Simulation summary

Q: What does r2SCAN meta-GGA give for scandium(III) sulfide (space group No. 167) (-0.8% (11-20) biaxial strain)?
A: The strain normal to the (11-20) plane is 0.774 %.